Task: estimate the LAK result for TlCl (space group Pm-3m).
Answer: unit cell volume (Z = 1) 60.04 Å³ and volume per atom 30.02 Å³

Q: What does r²SCAN give for PdPtBe (space group P4/mmm)?
A: The unit cell volume (12 atoms) is 150.2 Å³.

Task: estimate the r²SCAN result for Fe3GeTe2 (space group P63/mmc).
Answer: unit cell volume 242.6 Å³ and number of formula units Z 2

Task: estimate the r²SCAN result for SrCu6Ga4 (space group P-6m2).
Answer: unit cell volume (Z = 1) 169.3 Å³

Q: What does MACE-MPA-0 (machine-learned potential) give for TaNb6 (space group I4/mmm)?
A: The unit cell volume is 255.9 Å³ and the number of formula units Z is 2.

Task: estimate the HSE result for TaIr2RuSi2 (space group I4mm).
Answer: unit cell volume 325.3 Å³ and number of formula units Z 4

Q: What does r²SCAN give for PaPt2In (space group Fm-3m)?
A: The unit cell volume is 320.8 Å³, the number of atoms in the cell is 16 and the volume per atom is 20.05 Å³.

Q: What does r²SCAN give for Ni2ZnB (space group C2/m)?
A: The unit cell volume is 157.9 Å³ and the number of formula units Z is 4.

Task: estimate the r²SCAN result for BaFe2H6 (space group P6/mmm).
Answer: unit cell volume 92.79 Å³, number of atoms in the cell 9 and volume per atom 10.31 Å³

Task: estimate the GGA-PBEsol result for Zr6NiTe2 (space group P-62m).
Answer: unit cell volume (9 atoms) 185.3 Å³

Q: What does PET-OMat-S (machine-learned potential) give for Hf2AlN MAX phase (space group P63/mmc)?
A: The unit cell volume (8 atoms) is 126.7 Å³.

Q: What does GGA-PBEsol give for Ti3GeSi5 (space group I4mm)?
A: The unit cell volume is 256.6 Å³ and the number of atoms in the cell is 18.

Q: What does GFN1-xTB (tight binding) give for Ga5PAs4 (space group R3m)?
A: The unit cell volume (hexagonal axes) is 710.6 Å³ and the number of atoms in the cell is 30.

Q: What does r²SCAN give for Cu2CoGeSe4 (space group I-4)?
A: The unit cell volume (Z = 2) is 340.6 Å³.

Q: What does r²SCAN give for NaCl-type YTe?
A: The unit cell volume (8 atoms) is 233.9 Å³.

Task: estimate the r2SCAN+rVV10 result for Na2SrThTe4 (space group P2/m).
Answer: unit cell volume (Z = 1) 271.8 Å³